rhombohedral Cu₃VSeS₃ [R3m] was studied in r²SCAN (remark: signs depend on the cell's orientation), where its Pockels coefficient (r13) equals 0.44 pm/V, its Pockels coefficient (r51) equals 0.28 pm/V, its Pockels coefficient (r33) equals 0.26 pm/V and its Pockels coefficient (r22) equals 0.12 pm/V.

Within r2SCAN and r2SCAN+rVV10, YAlSe3 [Pm] (remark: signs depend on the cell's orientation) is found to have a Pockels coefficient (r42) of -0.84 pm/V, a Pockels coefficient (r23) of 0.83 pm/V, a Pockels coefficient (r53) of -0.30 pm/V and a Pockels coefficient (r62) of 0.26 pm/V.

K2HAsO4·6H2O [Cc] was studied in r²SCAN (remark: signs depend on the cell's orientation), where its Pockels coefficient (r42) equals 0.67 pm/V, its Pockels coefficient (r21) equals -0.17 pm/V, its Pockels coefficient (r11) equals 0.08 pm/V and its Pockels coefficient (r62) equals -0.03 pm/V.

Within r²SCAN, triclinic BiGeF₅ [P1] (remark: signs depend on the cell's orientation) is found to have a Pockels coefficient (r62) of -6.97 pm/V, a Pockels coefficient (r33) of 4.97 pm/V, a Pockels coefficient (r21) of -4.64 pm/V, a Pockels coefficient (r53) of -4.26 pm/V, a Pockels coefficient (r11) of -3.94 pm/V and a Pockels coefficient (r31) of -2.60 pm/V.

Within r²SCAN, half-Heusler TmNiSb (remark: signs depend on the cell's orientation) is found to have a Pockels coefficient (r41) of 2.24 pm/V.

Within r²SCAN, tetragonal ZnBeS₂ [I4̄2d] (remark: signs depend on the cell's orientation) is found to have a Pockels coefficient (r63) of -0.94 pm/V and a Pockels coefficient (r41) of -0.77 pm/V.

Pb3Zr2TiO9 [Cm] was studied in r²SCAN (remark: signs depend on the cell's orientation), where its Pockels coefficient (r13) equals 2.57 pm/V, its Pockels coefficient (r51) equals 1.59 pm/V, its Pockels coefficient (r62) equals 1.56 pm/V and its Pockels coefficient (r21) equals 0.71 pm/V.

Within r2SCAN and r2SCAN+rVV10, InSbSe [Cm] (remark: signs depend on the cell's orientation) is found to have a Pockels coefficient (r42) of 1.32 pm/V, a Pockels coefficient (r21) of -0.80 pm/V, a Pockels coefficient (r23) of 0.65 pm/V and a Pockels coefficient (r62) of 0.08 pm/V.